{"formula": "LiNO3·3H2O", "sg": "#63", "case": "conduction-band electrons", "xc": "r2SCAN with spin–orbit coupling", "Seebeck coefficient (1e+18 cm⁻³ doping, 900 K) [uV/K]": -765, "Seebeck coefficient (1e+19 cm⁻³ doping, 900 K) [uV/K]": -567, "Seebeck coefficient (1e+20 cm⁻³ doping, 900 K) [uV/K]": -368, "Seebeck coefficient (1e+21 cm⁻³ doping, 900 K) [uV/K]": -173}